First-principles data

[PET-OMAD-S+D3(BJ) (machine-learned potential)] Ba2 S1 Se1 in #166: volume of the conventional unit cell (hexagonal axes, 12 atoms) = 387.5 Å³
[r²SCAN] Ba5 Mg1 Sr4 in #123: volume of the conventional unit cell (Z = 1) = 582.1 Å³
[PET-OMAD-S (machine-learned potential)] MgBePb2As4 in I-4: volume of the conventional unit cell (16 atoms) = 411.8 Å³
[WC] Bi1 Ga1 Ge1 Se4 in #119: volume of the conventional unit cell = 347.6 Å³, number of atoms in the cell = 14
[r2SCAN+rVV10] Te2 Tl2 Y5 in #64: volume of the conventional unit cell (Z = 4) = 1018 Å³, volume per atom = 28.29 Å³
[TPSS] TiPtSi in P63mc: volume of the conventional unit cell = 90.77 Å³, number of atoms in the cell = 6
[GGA-PBEsol] Sb5 Sc6 Se1 in #12: volume of the conventional unit cell (24 atoms) = 567.4 Å³, volume per atom = 23.64 Å³
[PET-MAD-S 1.6+D3(BJ) (machine-learned potential)] chalcopyrite copper gallium diselenide in #122: volume of the conventional unit cell (Z = 4) = 343.8 Å³, volume per atom = 21.49 Å³
[PET-OMat-S (machine-learned potential)] Al1 Ca4 Sn3 in #140: volume of the conventional unit cell (32 atoms) = 897.8 Å³
[PET-OMAD-S (machine-learned potential)] Al3 As2 B3 P4 in #156: volume of the conventional unit cell = 197.8 Å³, number of formula units Z = 1
[r²SCAN] Ca2 In1 O6 Sb1 in #12: volume of the conventional unit cell (Z = 2) = 252.8 Å³, volume per atom = 12.64 Å³
[r²SCAN] Ge19 Rh30 Sc6 in #147: volume of the conventional unit cell (55 atoms) = 842.6 Å³
[LDA] Al3 Cu2 in #164: volume of the conventional unit cell (5 atoms) = 70.71 Å³, volume per atom = 14.14 Å³
[LDA] TiW2N3 in P-6m2: volume of the conventional unit cell (6 atoms) = 57.82 Å³
[PBE+U] Ca3 Ni1 O7 Ta1 in #107: volume of the conventional unit cell = 307.0 Å³, number of atoms in the cell = 24
[GGA-PBEsol] CrF3 (chromium(III) fluoride) in #167: volume of the conventional unit cell (hexagonal axes, 24 atoms) = 278.4 Å³